DFT results

| Formula | Space group | Case | expt. | Functional | Remark | Result |
|---|---|---|---|---|---|---|
| MnP4O11 | #14 | - | - | r²SCAN+U | - | antiferromagnetic transition temperature 0.52 K; magnetic transition temperature (MFA) 1.8 K; paramagnetic Curie temperature θp -1.8 K; bandwidth of the spin-wave dispersion 0.19 meV; speed of the fastest magnons 0.17 km s⁻¹ |
| Sc4PdCu2In | #166 | - | - | DFT (r2SCAN) | - | interband imaginary permittivity ε″ at 0.5 eV 59; interband imaginary permittivity ε″ at 0.75 eV 30; interband imaginary permittivity ε″ at 1 eV 18; interband imaginary permittivity ε″ at 1.25 eV 13; interband imaginary permittivity ε″ at 1.5 eV 11; interband imaginary permittivity ε″ at 2 eV 10 |
| Mn2CoGe | F-43m | -3% biaxial strain in the (001) plane | - | PET-OMat-S (machine-learned potential) | - | strain energy Es 15.70 meV atom⁻¹; average in-plane stress (tensile positive) -6.526 GPa |
| LiCu3TiS4 | #215 | - | - | r²SCAN shifted to the HSE06 gap | - | long-wavelength limit of the optical refractive index n∞ 2.51; high-frequency relative permittivity 6.30; refractive index at 589 nm 2.73; Abbe number Vd 7.7; direct absorption onset at α = 1 μm⁻¹ 3.05 eV; theoretical offset of the absorption onset above the band gap 0.47 eV |
| CaY2ScBi4 | #10 | - | - | r²SCAN+rVV10 | - | Bader volume averaged over Ca sites 14.6 Å3; Bader volume averaged over Y sites 17.6 Å3; Bader volume averaged over Sc sites 13.4 Å3; Bader volume averaged over Bi sites 45.2 Å3 |
| Au8Mn3Cu | #12 | - | - | DFT-PBEsol | - | formation energy from the elements -0.03 eV/atom |
| Sr2InBi5 | #65 | - | - | HSE03 | - | mean atomic volume 31.4 Å3/atom |
| Pd8Al2Te | #12 | - | - | DFT (r2SCAN) | - | mean imaginary part of the interband dielectric function from 800 to 2500 nm 33 |
| In2AlNP2 | #119 | - | - | DFT (r2SCAN) | without LO-TO splitting | ω_max(Γ) 480 cm⁻¹ |
| Nb2VW | #225 | - | - | DFT (r2SCAN) | - | Nb 4d orbital occupancy per atom 4.3; mean energy of the filled niobium 4d states measured from the Fermi level -2.10 eV; V 3d orbital occupancy per atom 3.8; mean energy of the filled vanadium 3d states measured from the Fermi level -1.53 eV; W 5d orbital occupancy per atom 5.0; mean energy of the filled tungsten 5d states measured from the Fermi level -2.04 eV |
| MgZnZrO4 | Imma | - | - | DFT (r2SCAN) | - | √⟨u_a²⟩ of Mg at 298 K 0.073 Å; root-mean-square displacement of magnesium atoms along b at 298 K 0.079 Å; Mg c-axis RMS displacement at 298 K 0.076 Å; √⟨u_a²⟩ of Zn at 298 K 0.077 Å; root-mean-square displacement of zinc atoms along b at 298 K 0.078 Å; Zn c-axis RMS displacement at 298 K 0.078 Å |
| Sc2PdCu | #123 | Sc_Cu^0, 32-atom cell | - | DFT (r2SCAN) | - | density of states within about 0.4 eV of the Fermi energy 0.738 states/eV per atom |
| SiO2 | Im-3m | - | SiO2 (amorphous): band gap 8.9 eV (approximate) | DD-r²SCANH | - | theoretical band-gap energy 11.08 eV |
| Tl3CrS3 | #11 | - | - | r²SCAN+rVV10 | - | EFG tensor eigenvalue Vzz for Cr -1.18 ×10²¹ V/m²; (Vxx − Vyy)/Vzz at the Cr site 0.93; absolute value of eQV_zz/h at the chromium nucleus 4.27 MHz; highest-frequency Cr NQR line 2.42 MHz |
| Ge2VF8 | #2 | - | - | hybrid DFT (HSE06) | - | theoretical band-gap energy 2.59 eV |
| Rb2La2NpS6 | C2/m | - | - | r²SCAN+rVV10 | - | saturation magnetisation μ_0M_s 0.099 T |